Simulation summary

## LiAlVF6 in P-31c
r2SCAN+U results
unit cell volume: 180.7 Å³
number of formula units Z: 2